Simulation summary

HSE06 + SOC gives holes in SrAg2S2 (P-3m1) a Seebeck coefficient at 600 K (doping 1e+18 per cm³) of 711 μV/K, a Seebeck coefficient at 600 K (doping 1e+19 per cm³) of 513 μV/K, a Seebeck coefficient at 600 K (doping 1e+20 per cm³) of 319 μV/K and a Seebeck coefficient at 600 K (doping 1e+21 per cm³) of 142 μV/K.
HSE06 + SOC predicts that p-type conduction in Bi2MgSe4 (R-3m) has a Seebeck coefficient at 600 K (doping 1e+18 per cm³) of 456 μV/K, a Seebeck coefficient at 600 K (doping 1e+19 per cm³) of 284 μV/K and a Seebeck coefficient at 600 K (doping 1e+20 per cm³) of 127 μV/K.
r2SCAN + SOC gives electrons as charge carriers in Au3P11 (Cm) (remark: The undoped crystal's own electrons and holes change the coefficient by 10 μV/K or more up to 10¹⁸ per cm³ at 600 K and up to 10¹⁹ at 900 K, and the second set's often at heavier doping and lower temperature too. Those values hang on the gap, and on giving electrons and holes the same relaxation time. r2SCAN usually makes a gap too narrow. HSE06 gives these bands a gap of 1.06 eV) a Seebeck coefficient at 600 K (doping 1e+18 per cm³) of -622 μV/K, a Seebeck coefficient at 600 K (doping 1e+19 per cm³) of -441 μV/K, a Seebeck coefficient at 600 K (doping 1e+20 per cm³) of -250 μV/K and a Seebeck coefficient at 600 K (doping 1e+21 per cm³) of -84 μV/K.
HSE06 + SOC gives electrons in RbNaLi6Si2O8 (C2/m) a Seebeck coefficient at 600 K (doping 1e+18 per cm³) of -501 μV/K, a Seebeck coefficient at 600 K (doping 1e+19 per cm³) of -306 μV/K and a Seebeck coefficient at 600 K (doping 1e+20 per cm³) of -130 μV/K.
r2SCAN + SOC gives p-type conduction in ReO3-type uranium trioxide (remark: The undoped crystal's own electrons and holes change the coefficient by 10 μV/K or more up to 10¹⁸ per cm³ at 900 K, and the second set's often at heavier doping and lower temperature too. Those values hang on the gap, and on giving electrons and holes the same relaxation time. r2SCAN usually makes a gap too narrow. HSE06 gives these bands a gap of 2.39 eV) a Seebeck coefficient at 600 K (doping 1e+18 per cm³) of 611 μV/K, a Seebeck coefficient at 600 K (doping 1e+19 per cm³) of 413 μV/K, a Seebeck coefficient at 600 K (doping 1e+20 per cm³) of 222 μV/K and a Seebeck coefficient at 600 K (doping 1e+21 per cm³) of 74 μV/K.
r2SCAN + SOC gives p-type conduction in copper zinc germanium selenide (I-4) (remark: The undoped crystal's own electrons and holes change the coefficient by 10 μV/K or more up to 10¹⁹ per cm³ at 600 K and up to 10²⁰ at 900 K, and the second set's often at heavier doping and lower temperature too. Those values, of which some even have their sign reversed, hang on the gap, and on giving electrons and holes the same relaxation time. r2SCAN usually makes a gap too narrow. HSE06 gives these bands a gap of 0.99 eV) a Seebeck coefficient at 600 K (doping 1e+18 per cm³) of -43 μV/K, a Seebeck coefficient at 600 K (doping 1e+19 per cm³) of 398 μV/K, a Seebeck coefficient at 600 K (doping 1e+20 per cm³) of 257 μV/K and a Seebeck coefficient at 600 K (doping 1e+21 per cm³) of 116 μV/K.
r2SCAN + SOC gives electrons in TaSbO5 (C2/c) a Seebeck coefficient at 600 K (doping 1e+18 per cm³) of -609 μV/K, a Seebeck coefficient at 600 K (doping 1e+19 per cm³) of -412 μV/K, a Seebeck coefficient at 600 K (doping 1e+20 per cm³) of -224 μV/K and a Seebeck coefficient at 600 K (doping 1e+21 per cm³) of -89 μV/K.
r2SCAN + SOC gives electrons as charge carriers in Ag2InBS4 (I-4) a Seebeck coefficient at 600 K (doping 1e+18 per cm³) of -383 μV/K, a Seebeck coefficient at 600 K (doping 1e+19 per cm³) of -196 μV/K and a Seebeck coefficient at 600 K (doping 1e+20 per cm³) of -64 μV/K.